Simulation summary

| formula | symmetry | method | result |
|---|---|---|---|
| TaNi4Al3 | R-3m | r²SCAN | imaginary part of the interband dielectric function at 0.5 eV 43; imaginary part of the interband dielectric function at 0.75 eV 33; imaginary part of the interband dielectric function at 1 eV 27; imaginary part of the interband dielectric function at 1.25 eV 23; imaginary part of the interband dielectric function at 1.5 eV 23; imaginary part of the interband dielectric function at 2 eV 15 |
| Ti2V3B6 | Cmmm | r²SCAN | imaginary part of the interband dielectric function at 0.5 eV 63; imaginary part of the interband dielectric function at 0.75 eV 47; imaginary part of the interband dielectric function at 1 eV 41; imaginary part of the interband dielectric function at 1.25 eV 29; imaginary part of the interband dielectric function at 1.5 eV 24; imaginary part of the interband dielectric function at 2 eV 19 |
| VNi15Ge4 | P4/mmm | r²SCAN | imaginary part of the interband dielectric function at 3 eV 12; imaginary part of the interband dielectric function at 5 eV 7.8 |
| Sr2Ir3CuSn4 | P-4m2 | r²SCAN | imaginary part of the interband dielectric function at 0.5 eV 84; imaginary part of the interband dielectric function at 0.75 eV 59; imaginary part of the interband dielectric function at 1 eV 37; imaginary part of the interband dielectric function at 1.25 eV 25; imaginary part of the interband dielectric function at 1.5 eV 19; imaginary part of the interband dielectric function at 2 eV 11 |
| Hf4C2SbTe | P-6m2 | r²SCAN | imaginary part of the interband dielectric function at 3 eV 10; imaginary part of the interband dielectric function at 5 eV 11 |
| SrLaIn4 | Imm2 | r²SCAN | imaginary part of the interband dielectric function at 0.5 eV 61; imaginary part of the interband dielectric function at 0.75 eV 37; imaginary part of the interband dielectric function at 1 eV 36; imaginary part of the interband dielectric function at 1.25 eV 26; imaginary part of the interband dielectric function at 1.5 eV 27; imaginary part of the interband dielectric function at 2 eV 22 |
| Ca3Pt8Ga | R3m | r²SCAN | imaginary part of the interband dielectric function at 0.5 eV 70; imaginary part of the interband dielectric function at 0.75 eV 42; imaginary part of the interband dielectric function at 1 eV 35; imaginary part of the interband dielectric function at 1.25 eV 28; imaginary part of the interband dielectric function at 1.5 eV 23; imaginary part of the interband dielectric function at 2 eV 23 |
| Ca2LaPd9 | R-3m | r²SCAN | imaginary part of the interband dielectric function at 3 eV 12; imaginary part of the interband dielectric function at 5 eV 6.0 |
| Sr2CuZn3Sn4 | P-4m2 | r²SCAN | imaginary part of the interband dielectric function at 0.5 eV 64; imaginary part of the interband dielectric function at 0.75 eV 25; imaginary part of the interband dielectric function at 1 eV 17; imaginary part of the interband dielectric function at 1.25 eV 12; imaginary part of the interband dielectric function at 1.5 eV 14; imaginary part of the interband dielectric function at 2 eV 20 |
| Pt8Ge2B | C2/m | r²SCAN | imaginary part of the interband dielectric function at 3 eV 15; imaginary part of the interband dielectric function at 5 eV 8.8 |
| Fe7SnN2 | P4/mmm | r²SCAN | imaginary part of the interband dielectric function at 3 eV 14; imaginary part of the interband dielectric function at 5 eV 8.1 |
| Sc2Hf6Zr | C2/m | r²SCAN | imaginary part of the interband dielectric function at 3 eV 14; imaginary part of the interband dielectric function at 5 eV 7.1 |
| Ti5Zn4Ga | P4/mmm | r²SCAN | imaginary part of the interband dielectric function at 0.5 eV 41; imaginary part of the interband dielectric function at 0.75 eV 31; imaginary part of the interband dielectric function at 1 eV 26; imaginary part of the interband dielectric function at 1.25 eV 24; imaginary part of the interband dielectric function at 1.5 eV 22; imaginary part of the interband dielectric function at 2 eV 17 |
| ScCu5Zn2 | P4/mmm | r²SCAN | imaginary part of the interband dielectric function at 3 eV 12; imaginary part of the interband dielectric function at 5 eV 5.4 |
| Ba2ZrIrO6 | Fm-3m | r²SCAN | imaginary part of the interband dielectric function at 0.5 eV 0.95; imaginary part of the interband dielectric function at 0.75 eV 0.22; imaginary part of the interband dielectric function at 1 eV 0.07; imaginary part of the interband dielectric function at 1.25 eV 0.02; imaginary part of the interband dielectric function at 1.5 eV 0.00; imaginary part of the interband dielectric function at 2 eV 0.01 |
| Sc2RhCuGa4 | Amm2 | r²SCAN | imaginary part of the interband dielectric function at 3 eV 15; imaginary part of the interband dielectric function at 5 eV 9.5 |
| Ca3Pt | Cmcm | r2SCAN+rVV10 | imaginary part of the interband dielectric function at 0.5 eV 68; imaginary part of the interband dielectric function at 0.75 eV 41; imaginary part of the interband dielectric function at 1 eV 34; imaginary part of the interband dielectric function at 1.25 eV 20; imaginary part of the interband dielectric function at 1.5 eV 14; imaginary part of the interband dielectric function at 2 eV 8.5 |
| Ba2Pt5Ga4 | Fmmm | r²SCAN | imaginary part of the interband dielectric function at 3 eV 6.9; imaginary part of the interband dielectric function at 5 eV 6.6 |
| Ni4CuN | C2/c | r²SCAN | imaginary part of the interband dielectric function at 0.5 eV 84; imaginary part of the interband dielectric function at 0.75 eV 58; imaginary part of the interband dielectric function at 1 eV 41; imaginary part of the interband dielectric function at 1.25 eV 32; imaginary part of the interband dielectric function at 1.5 eV 26; imaginary part of the interband dielectric function at 2 eV 19 |
| HfZr8 | I4/mmm | r²SCAN | imaginary part of the interband dielectric function at 0.5 eV 25; imaginary part of the interband dielectric function at 0.75 eV 31; imaginary part of the interband dielectric function at 1 eV 30; imaginary part of the interband dielectric function at 1.25 eV 28; imaginary part of the interband dielectric function at 1.5 eV 26; imaginary part of the interband dielectric function at 2 eV 17 |
| ScTiNi4Ga2 | P-6m2 | r²SCAN | imaginary part of the interband dielectric function at 0.5 eV 53; imaginary part of the interband dielectric function at 0.75 eV 27; imaginary part of the interband dielectric function at 1 eV 25; imaginary part of the interband dielectric function at 1.25 eV 22; imaginary part of the interband dielectric function at 1.5 eV 22; imaginary part of the interband dielectric function at 2 eV 20 |
| Mg4Ga5 | C2/m | r²SCAN | imaginary part of the interband dielectric function at 3 eV 13; imaginary part of the interband dielectric function at 5 eV 2.4 |
| SrAg2GaAl | Imm2 | r²SCAN | imaginary part of the interband dielectric function at 3 eV 6.7; imaginary part of the interband dielectric function at 5 eV 4.4 |
| CaPtAl4 | Pmma | r²SCAN | imaginary part of the interband dielectric function at 0.5 eV 11; imaginary part of the interband dielectric function at 0.75 eV 12; imaginary part of the interband dielectric function at 1 eV 16; imaginary part of the interband dielectric function at 1.25 eV 23; imaginary part of the interband dielectric function at 1.5 eV 28; imaginary part of the interband dielectric function at 2 eV 42 |
| La3Rh2Pd2Ge4 | Immm | r²SCAN | imaginary part of the interband dielectric function at 0.5 eV 41; imaginary part of the interband dielectric function at 0.75 eV 39; imaginary part of the interband dielectric function at 1 eV 37; imaginary part of the interband dielectric function at 1.25 eV 21; imaginary part of the interband dielectric function at 1.5 eV 16; imaginary part of the interband dielectric function at 2 eV 11 |
| Mo2Rh | I4/mmm | r²SCAN | imaginary part of the interband dielectric function at 3 eV 33; imaginary part of the interband dielectric function at 5 eV 12 |
| TaWSe4 | P-6m2 | r2SCAN+rVV10 | imaginary part of the interband dielectric function at 3 eV 13; imaginary part of the interband dielectric function at 5 eV 12 |
| HfIrAl5 | P4/mmm | r²SCAN | imaginary part of the interband dielectric function at 3 eV 14; imaginary part of the interband dielectric function at 5 eV 11 |
| MoMnIrSi | F-43m | r²SCAN | imaginary part of the interband dielectric function at 3 eV 21; imaginary part of the interband dielectric function at 5 eV 13 |
| CaAu3Si2 | C2/m | r²SCAN | imaginary part of the interband dielectric function at 3 eV 10; imaginary part of the interband dielectric function at 5 eV 7.6 |
| Sc3NiIn5 | P-62m | r²SCAN | imaginary part of the interband dielectric function at 3 eV 19; imaginary part of the interband dielectric function at 5 eV 9.8 |
| TiPd2Cu | Pmmn | r²SCAN | imaginary part of the interband dielectric function at 0.5 eV 42; imaginary part of the interband dielectric function at 0.75 eV 28; imaginary part of the interband dielectric function at 1 eV 22; imaginary part of the interband dielectric function at 1.25 eV 21; imaginary part of the interband dielectric function at 1.5 eV 27; imaginary part of the interband dielectric function at 2 eV 28 |